DFT results

Q: What does r2SCAN+rVV10 shifted to the HSE06 gap give for KNaPu2Br8 in P2/m?
A: The refractive index at 589 nm in a direction 35° from the a axis is 1.70, the refractive index along the b axis at 589 nm is 1.77 and the refractive index (589 nm, 38° from c) is 1.78.